DFT results

| formula | space group | theory | result |
|---|---|---|---|
| AlPBr4Cl4 | F-43m | r2SCAN+D4 | conventional cell volume (40 atoms) 1315 Å³ |
| CrB-type strontium monosilicide | Cmcm | PBEsol | conventional cell volume 214.3 Å³; number of formula units Z 4; volume per atom 26.79 Å³ |
| TlGa₃P₄ | P4̄3m | r2SCAN+rVV10 | conventional cell volume 173.1 Å³; number of atoms in the cell 8 |
| γ-Si3N4 | Fd-3m | MACE-MPA-0 (machine-learned potential) | conventional cell volume 476.9 Å³; number of atoms in the cell 56; volume per atom 8.516 Å³ |
| ZrAt₂Cl | Cmcm | r2SCAN+rVV10 | conventional cell volume (16 atoms) 583.5 Å³ |
| C54H58Ge2 | P-1 | rVV10 | conventional cell volume (Z = 1) 1054 Å³ |
| L21 Co₂MnGe | - | r2SCAN | conventional cell volume (Z = 4) 184.0 Å³ |
| Li₃BiO₄ | I4̄3m | HSE06 | conventional cell volume 651.2 Å³; number of formula units Z 8 |
| Gd₄CoGa₁₂ | Im3̄m | PBE+U | conventional cell volume 646.7 Å³; number of formula units Z 2 |
| In₂GaAlP₄ | Cm | GFN1-xTB (tight binding) | conventional cell volume (16 atoms) 380.9 Å³; volume per atom 23.81 Å³ |
| SrCu₂O₂ | I4₁/amd | MACE-MPA-0 (machine-learned potential) | conventional cell volume (20 atoms) 301.5 Å³; volume per atom 15.08 Å³ |
| ScRhAu₂ | P4/mmm | mBEEF | conventional cell volume (Z = 1) 64.81 Å³ |